Calculated properties

According to HSE, F-for-O substitution at the Pt/β-Ga₂O₃ interface, Pt(110) on β-Ga₂O₃(100) (1.89·10¹⁴ at./cm²) (remark: a lone dopant may differ; an idealized interface; the same calculation in r2SCAN failed its lab check on Si and Ge) has a ΔφBn, doped minus clean interface of -0.40 eV. According to HSE, Al(001) contact on Si(001) with interfacial Si replaced by Sb (1.69·10¹⁴ at./cm²) (remark: a lone dopant may differ; an idealized interface; the same calculation in r2SCAN failed its lab check) has a ΔφBn, doped minus clean interface of -0.19 eV. At the HSE level, Bi_Si substitutional impurity at the NiSi(001)∥Si(001) interface (1.12·10¹⁴ at./cm²) (remark: a lone dopant may differ; an idealized interface; the same calculation in r2SCAN failed its lab check) shows a ΔφBn, doped minus clean interface of -0.12 eV.